Computed values

At the DFT-r2SCAN level, PdPt6B3 (P1) shows a cell volume (Z = 1) of 136.1 Å³.